DFT results

antiperovskite Sc₃InB (space group Pm-3m, #221) by r²SCAN → conventional cell volume 102.7 Å³, number of atoms in the cell 5, volume per atom 20.53 Å³
HfTiWN₃ (space group I4mm, #107) by SG4 → conventional cell volume (12 atoms) 123.7 Å³
Sc₆InBAl₄N₁₂ (space group Cm, #8) by GGA-PBEsol → conventional cell volume (Z = 2) 587.3 Å³, volume per atom 12.23 Å³
Ca3Mg5C16 (space group Fmmm) by PET-OMAD-S (machine-learned potential) → conventional cell volume 1371 Å³, number of atoms in the cell 96
BaCu₅Al₂Ge (space group Cmcm, #63) by r²SCAN → conventional cell volume (Z = 4) 622.8 Å³
ordered Rb₀.₅Li₀.₅I (space group Cmcm, #63) by HSE → conventional cell volume (16 atoms) 650.1 Å³
CoNi₃ (space group I4/mmm, #139) by EAM (force field) → conventional cell volume (8 atoms) 87.69 Å³, volume per atom 10.96 Å³
Lu3TlC (space group Pm-3m) by GGA-PBEsol → conventional cell volume (5 atoms) 105.0 Å³
SrAg₃Rh₄O₁₂ (space group Im-3, #204) by r²SCAN → conventional cell volume 439.6 Å³, number of formula units Z 2
Hg₃SbI₃ (space group Pm, #6) by GGA-PBEsol → conventional cell volume 262.6 Å³, number of atoms in the cell 7, volume per atom 37.52 Å³
CsNa₂BN₂ (space group I4/mmm, #139) by HSE → conventional cell volume (Z = 2) 200.2 Å³
Th₂BiPTe₂ (space group P-4m2, #115) by SevenNet-0 (machine-learned potential) → conventional cell volume 172.8 Å³, number of formula units Z 1
RhPdNi₂Ge₂ (space group P4mm, #99) by BEEF-vdW → conventional cell volume (Z = 1) 82.50 Å³, volume per atom 13.75 Å³
K₂NaNb₃O₉ (space group P3m1, #156) by GGA-PBE → conventional cell volume (Z = 1) 197.5 Å³
H₂FeO₂ (space group P-3m1, #164) by rev-vdW-DF2 → conventional cell volume 40.11 Å³, number of formula units Z 1
C₁₈H₁₀Cl₂O₂S₂ (space group P2₁/c, #14) by rVV10 → conventional cell volume 744.7 Å³, number of formula units Z 2
Ho₃SnTe₂ (space group C2/m, #12) by optB86b-vdW → conventional cell volume (24 atoms) 688.6 Å³, volume per atom 28.69 Å³
TiNbCo₄Al₂ (space group Pmm2, #25) by PET-OMat-S (machine-learned potential) → conventional cell volume (Z = 1) 104.0 Å³
Sn₂CuIn (space group P-6m2, #187) by r2SCAN+D3(BJ) → conventional cell volume (4 atoms) 91.70 Å³
HfSe₂ (space group C2/m, #12) by PBE+D3(BJ) → conventional cell volume 145.1 Å³, number of atoms in the cell 6
La₃SbO₇ (space group Cmcm, #63) by r²SCAN → conventional cell volume 661.3 Å³, number of atoms in the cell 44
In₃VO₇ (space group P2₁/c, #14) by r2SCAN+U → conventional cell volume (44 atoms) 559.7 Å³
anatase TiO2 (space group I41/amd) by HSE06+D3 → conventional cell volume (12 atoms) 133.0 Å³, volume per atom 11.08 Å³
KOsF₆ (space group R-3, #148) by vdW-DF-C09 → conventional cell volume (hexagonal axes, Z = 3) 343.4 Å³